First-principles data

Within r²SCAN, magnesium orthotellurate (Mg<sub>3</sub>TeO<sub>6</sub>) (R-3) is found to have a volume of the unit cell (hexagonal axes, Z = 6) of 657.0 Å³.

Within GGA-PBEsol, HfTi<sub>2</sub>O<sub>6</sub> (I4/mmm) is found to have a volume of the unit cell of 173.2 Å³ and a number of formula units Z of 2.

Li2CdZnF6 (R3) was studied in SevenNet-0 (machine-learned potential), where its volume of the unit cell (hexagonal axes, 30 atoms) equals 354.9 Å³.

Within PBEsol+D3(BJ), SnGeS4 (Pc) is found to have a volume of the unit cell (12 atoms) of 274.2 Å³ and a volume per atom of 22.85 Å³.

ScSbS<sub>3</sub> (P2<sub>1</sub>/m) was studied in r2SCAN+rVV10, where its volume of the unit cell (Z = 2) equals 254.1 Å³.

Within r²SCAN, YPt<sub>2</sub>Zn (Pnma) is found to have a volume of the unit cell (16 atoms) of 287.5 Å³.

Within HSE, Mg<sub>7</sub>PtMo<sub>16</sub>O<sub>56</sub> (P1) is found to have a volume of the unit cell of 1318 Å³ and a number of atoms in the cell of 80.

monoclinic arsenic tritelluride was studied in r2SCAN+D3(BJ), where its volume of the unit cell equals 581.8 Å³ and its number of atoms in the cell equals 20.

FeCo<sub>2</sub>Ni (P4mm) was studied in EAM (force field), where its volume of the unit cell equals 44.75 Å³ and its number of atoms in the cell equals 4.

Within r2SCANh, copper(II) oxide (CuO) (Cccm) is found to have a volume of the unit cell (24 atoms) of 232.8 Å³.

LaMo2Al4 (I4/mmm) was studied in r²SCAN, where its volume of the unit cell equals 253.0 Å³ and its number of formula units Z equals 2.

Zr<sub>5</sub>CoPb<sub>3</sub> (P6<sub>3</sub>/mcm) was studied in r²SCAN, where its volume of the unit cell equals 393.5 Å³ and its number of atoms in the cell equals 18.

Within HSE, A-lanthana is found to have a volume of the unit cell (5 atoms) of 81.48 Å³.

MnFeCoP (F-43m) was studied in r²SCAN, where its volume of the unit cell (Z = 4) equals 169.9 Å³ and its volume per atom equals 10.62 Å³.

Within r²SCAN, Ba2Sc2(B2O5)(BO3)2 (C2/c) is found to have a volume of the unit cell (76 atoms) of 923.4 Å³.

Pd<sub>2</sub>NiSb<sub>6</sub> (P-31m) was studied in r²SCAN, where its volume of the unit cell (9 atoms) equals 208.8 Å³.

Within MACE-MPA-0 (machine-learned potential), A15 Cr<sub>3</sub>Os is found to have a volume of the unit cell of 98.69 Å³ and a number of formula units Z of 2.

SiGe (P3m1) was studied in PET-MAD-S 1.6 (machine-learned potential), where its volume of the unit cell (6 atoms) equals 128.4 Å³ and its volume per atom equals 21.39 Å³.

NaSc3S4 (R-3m) was studied in GGA-PBEsol, where its volume of the unit cell (hexagonal axes, 24 atoms) equals 438.2 Å³.

Within r2SCAN+U, Sr<sub>9</sub>Ni<sub>7</sub>O<sub>21</sub> (R-3c) is found to have a volume of the unit cell (hexagonal axes) of 2784 Å³ and a number of formula units Z of 6.

LiSrCl<sub>3</sub> (R3c) was studied in r²SCAN, where its volume of the unit cell (hexagonal axes, 30 atoms) equals 742.2 Å³.

Within MACE-MPA-0 (machine-learned potential), Sr<sub>2</sub>Si<sub>3</sub>O<sub>8</sub> (C2/m) is found to have a volume of the unit cell of 303.5 Å³ and a number of formula units Z of 2.

Ga<sub>2</sub>Al<sub>2</sub>N<sub>3</sub>P (R3m) was studied in SevenNet-l3i5 (machine-learned potential), where its volume of the unit cell (hexagonal axes, 24 atoms) equals 306.0 Å³.

Sc<sub>6</sub>Rh<sub>5</sub>Ge (Immm) was studied in r2SCAN+rVV10, where its volume of the unit cell (24 atoms) equals 402.5 Å³ and its volume per atom equals 16.77 Å³.

Within r2SCAN+rVV10, La<sub>4</sub>Bi<sub>2</sub>N (I4/mmm) is found to have a volume of the unit cell of 422.0 Å³, a number of formula units Z of 2 and a volume per atom of 30.14 Å³.

Within MACE-MPA-0 (machine-learned potential), zinc metagermanate (ZnGeO<sub>3</sub>) (R-3c) is found to have a volume of the unit cell (hexagonal axes, Z = 6) of 347.6 Å³.

Within PET-MAD-S 1.6 (machine-learned potential), rock-salt tantalum monocarbide is found to have a volume of the unit cell (8 atoms) of 88.81 Å³ and a volume per atom of 11.10 Å³.

Within r2SCANh, Bi<sub>3</sub>AlO<sub>6</sub> (Cmc2<sub>1</sub>) is found to have a volume of the unit cell of 606.0 Å³ and a number of formula units Z of 4.

Li6WO6 (R-3) was studied in GGA-PBEsol, where its volume of the unit cell (hexagonal axes) equals 364.6 Å³, its number of atoms in the cell equals 39 and its volume per atom equals 9.350 Å³.

Within r2SCAN+rVV10, BaRuAs (P4/nmm) is found to have a volume of the unit cell of 171.2 Å³ and a number of formula units Z of 2.

Within LDA, Ba<sub>5</sub>In<sub>4</sub>Te<sub>4</sub>S<sub>7</sub> (Imm2) is found to have a volume of the unit cell (40 atoms) of 1188 Å³ and a volume per atom of 29.69 Å³.

Within r²SCAN, Re<sub>4</sub>CoOsIr<sub>2</sub> (Amm2) is found to have a volume of the unit cell of 222.2 Å³ and a number of atoms in the cell of 16.